Calculated properties

Within GGA-PBEsol, spinel zinc gallate (uniaxial strain ∥ [111]: +1.2%) is found to have a theoretical direct gap E_g,dir of 2.582 eV.